Computed values

SbAsO3 (Pc) by HSE06+D3 => net magnetic moment 0.0 μB/atom
SbSc2Te (P63/mmc) by DFT-r2SCAN => phonon-limited resistivity at 300 K along the best direction in r2SCAN 27.03 μΩ cm